Calculated properties

crystal & symmetry & functional & result \\
\hline
Sr$_{2}$BN$_{2}$(N$_{3}$) & No. 10 & r2SCAN & volume of the conventional unit cell 132.2 Å³; number of formula units Z 1 \\
HfTiC & No. 31 & PBEsol & cell volume 86.68 Å³; number of formula units Z 2 \\
AcCoN3 & C2/m & r2SCAN & cell volume V 335.8 Å³; number of atoms in the cell 20 \\
Ba$_{2}$MgMoO$_{6}$ & No. 225 & MACE-MPA-0 (machine-learned potential) & volume of the unit cell 551.7 Å³; number of formula units Z 4 \\
Ti2Ag5 & I4/mmm & PBEsol & cell volume V 232.2 Å³; number of atoms in the cell 14 \\
SnPb$_{2}$SiCGe$_{3}$ & No. 38 & PBEsol & volume of the conventional unit cell 392.3 Å³; number of formula units Z 2 \\
Al$_{4}$PAs$_{2}$Sb & No. 25 & MACE-MPA-0 (machine-learned potential) & unit cell volume 191.6 Å³; number of formula units Z 1 \\
ZrAlSb$_{2}$ & No. 38 & r2SCAN & cell volume V 183.9 Å³; number of formula units Z 2 \\
Pt$_{4}$Co$_{4}$Ga & No. 139 & LDA & cell volume V (Z = 2) 227.7 Å³ \\
LiScSSe & No. 9 & HSE06 & conventional cell volume 394.4 Å³; number of formula units Z 4; volume per atom 24.65 Å³ \\
PbF2 & P41212 & PBEsol & volume of the conventional unit cell 213.6 Å³; number of atoms in the cell 12; volume per atom 17.80 Å³ \\
HfTiGe$_{2}$Si$_{2}$ & No. 5 & PET-OMat-S (machine-learned potential) & conventional cell volume 194.3 Å³; number of formula units Z 2 \\